Calculated properties

With GGA-PBEsol, we obtain for FeRuO₄ [Imm2] an average volume per atom of 9.4 A^3/atom.
With GW (G0W0 from r2SCAN), we obtain for Mg₂AlSbO₆ [R3] a theoretical energy band gap of 6.31 eV.
Calculations on Y2Rh5ZnGe2 [P4/mbm] with r²SCAN yield an intensity reflection coefficient at 450 nm of 43 %, an intensity reflection coefficient at 550 nm of 56 %, an intensity reflection coefficient at 633 nm of 60 % and an intensity reflection coefficient at 650 nm of 59 %.
Calculations on RbZnScBr₆ [P312] with r2SCAN+rVV10 shifted to the HSE06 gap yield a n∞ of 1.83, an electronic contribution to the dielectric constant of 3.33, a n(589 nm) of 1.87, a long-wavelength refractive-index anisotropy of 0.035, a birefringence at 589 nm of 0.045 and an Abbe number Vd of 23.